Calculated properties

Calculations on ZnPbSSe in P3m1 with DFT (PBE) yield a unit cell volume (4 atoms) of 116.8 Å³ and a volume per atom of 29.19 Å³. Calculations on K2TlCsS2 in Pmn2_1 with DFT (r2SCAN) yield a unit cell volume of 392.2 Å³, a number of formula units Z of 2 and a volume per atom of 32.68 Å³. With MACE-MPA-0+D3(BJ) (machine-learned potential), we obtain for GaInSb2 in P3m1 a unit cell volume of 126.7 Å³, a number of atoms in the cell of 4 and a volume per atom of 31.67 Å³. Calculations on CrRu2 in I4/mmm with DFT (r2SCAN) yield a unit cell volume of 77.57 Å³ and a number of atoms in the cell of 6. Calculations on FeCl2 in P4_2/mnm with MACE-MPA-0 (machine-learned potential) (remark: not the ground state) yield a unit cell volume (6 atoms) of 133.8 Å³. With MACE-MPA-0 (machine-learned potential), we obtain for MnCdSSe in R3m (remark: not the ground state) a unit cell volume (hexagonal axes) of 249.6 Å³ and a number of formula units Z of 3. With DFT (r2SCAN), we obtain for Ta5HfC5 in C2/m a unit cell volume (Z = 2) of 267.1 Å³ and a volume per atom of 12.14 Å³. Calculations on Ga2IrVZr4 in I4/mmm with DFT (r2SCAN) yield a unit cell volume (16 atoms) of 292.6 Å³. Calculations on Y2CaS4 in I-42d with DFT (r2SCAN) yield a unit cell volume of 590.2 Å³ and a number of atoms in the cell of 28. Calculations on Al6TeSe2S3 in P3m1 with r²SCAN+D3(BJ) yield a unit cell volume (Z = 1) of 290.3 Å³ and a volume per atom of 24.19 Å³. Calculations on MnZrNbO6 in P42nm with r²SCAN+U yield a unit cell volume (18 atoms) of 212.0 Å³ and a volume per atom of 11.78 Å³. With SevenNet-0 (machine-learned potential), we obtain for MnCrAs2 in Pmn2_1 a unit cell volume (Z = 2) of 116.8 Å³ and a volume per atom of 14.60 Å³.